formula & symmetry & functional & remark & result \\
\hline
MgScCrS$_4$ & Imma, orthorhombic & r²SCAN & - & unit cell volume 566.4 Å³; number of atoms in the cell 28 \\
TiB & Pnma, orthorhombic & SG4 & - & conventional cell volume 83.26 Å³; number of atoms in the cell 8 \\
Tl2Hg3S4 & C2/c & GGA-PBE & it relaxed far from the starting structure & cell volume (Z = 4) 1068 Å³ \\
Co2AlB2 & Cmmm & GGA-PBEsol & - & volume of the unit cell (10 atoms) 87.70 Å³; volume per atom 8.770 Å³ \\
FePtGe2 & Pmn21 & r²SCAN & - & unit cell volume (Z = 2) 123.4 Å³ \\
Hf2TiS6 & C2/m & MACE-MPA-0+D3(BJ) (machine-learned potential) & - & cell volume V (18 atoms) 371.9 Å³ \\
GaAlSb2 & P-4m2 & PET-OMAD-S (machine-learned potential) & - & cell volume V 230.6 Å³; number of atoms in the cell 8 \\
Ga2NAs & R3m & CHGNet 0.3.0 (machine-learned potential) & - & volume of the conventional unit cell (hexagonal axes, 12 atoms) 208.3 Å³ \\
Fe$_2$CoPd & P4/mmm, tetragonal & SevenNet-0 (machine-learned potential) & doubtful: it relaxed to a cell whose proportions differ from the given one's by over 8% & unit cell volume 49.50 Å³; number of atoms in the cell 4 \\
SrPd2P4 & I4/mmm & r²SCAN & - & unit cell volume 271.4 Å³; number of atoms in the cell 14 \\
MnV(PO$_4$)$_2$F$_2$ & P$\bar{1}$, triclinic & r2SCAN+U & - & conventional cell volume 166.5 Å³; number of atoms in the cell 14 \\
CaInCrF$_6$ & P312, trigonal & SevenNet-l3i5 (machine-learned potential) & - & volume of the unit cell (9 atoms) 164.1 Å³; volume per atom 18.24 Å³ \\